Computed values

* Sn in place of Ge at the interface of NiGe(010) on Ge(001), 1.55×10¹⁴ per cm²: hybrid DFT (HSE06) (remark: a coarse k-mesh; an idealized interface; the same calculation in r2SCAN failed its lab check) ΔΦBn (doped − undoped) -0.02 eV